DFT results

Calculations on NH4La(C2O4)(SO4)·H2O (space group P21/c) with r2SCAN+rVV10 yield a field gradient Vzz (N) of -0.86 ×10²¹ V/m², a field gradient's asymmetry (N) of 0.55, a quadrupole coupling size (N) of 0.425 MHz, a highest NQR line (N) of 0.377 MHz, a field gradient Vzz (La) of -6.55 ×10²¹ V/m² and a field gradient's asymmetry (La) of 0.21.
Calculations on Ta4Rh3 (space group P6/mmm, no. 191) with r2SCAN yield a field gradient Vzz (Rh) of 2.92 ×10²¹ V/m² and a field gradient's asymmetry (Rh) of 0.51.
Calculations on LaMgNiFeO6 (space group Pc, no. 7) with r2SCAN+U yield a field gradient Vzz (La) of -11.7 ×10²¹ V/m², a field gradient's asymmetry (La) of 0.14, a quadrupole coupling size (La) of 58.5 MHz, a highest NQR line (La) of 12.5 MHz, a field gradient Vzz (Mg) of 0.73 ×10²¹ V/m² and a field gradient's asymmetry (Mg) of 0.35.
Calculations on CaCu3Ga2Sb2O12 (space group Pn-3) with r2SCAN+U yield a field gradient Vzz (Ca) of 0.00 ×10²¹ V/m², a field gradient Vzz (Cu) of -9.90 ×10²¹ V/m², a field gradient's asymmetry (Cu) of 0.20, a quadrupole coupling size (Cu) of 52.6 MHz, a highest NQR line (Cu) of 26.5 MHz and a field gradient Vzz (Ga) of -0.45 ×10²¹ V/m².
Calculations on GdZnGa (space group P63/mmc, no. 194) with r2SCAN yield a field gradient Vzz (Gd) of -3.70 ×10²¹ V/m², a field gradient's asymmetry (Gd) of 0.00, a quadrupole coupling size (Gd) of 114 MHz, a highest NQR line (Gd) of 56.9 MHz, a field gradient Vzz (Zn) of 6.74 ×10²¹ V/m² and a field gradient's asymmetry (Zn) of 0.00.
Calculations on BaMg4Ag2Au (space group R-3m, no. 166) with r2SCAN yield a field gradient Vzz (Ba) of -5.27 ×10²¹ V/m², a field gradient's asymmetry (Ba) of 0.00, a quadrupole coupling size (Ba) of 30.1 MHz, a highest NQR line (Ba) of 15.0 MHz and a field gradient's asymmetry (Ag) of 0.00.
With r2SCAN, we obtain for RbLa2C6O6N6Cl (space group P63/m, no. 176) a field gradient Vzz (Cl) of 5.44 ×10²¹ V/m², a field gradient's asymmetry (Cl) of 0.00, a quadrupole coupling size (Cl) of 10.7 MHz and a highest NQR line (Cl) of 5.37 MHz.
Calculations on Sr3Ca3TiS8 (space group R-3m, no. 166) with r2SCAN+rVV10 yield a field gradient Vzz (Sr) of 3.47 ×10²¹ V/m², a field gradient's asymmetry (Sr) of 0.89, a quadrupole coupling size (Sr) of 25.6 MHz, a highest NQR line (Sr) of 3.97 MHz, a field gradient Vzz (Ca) of 1.29 ×10²¹ V/m² and a field gradient's asymmetry (Ca) of 0.19.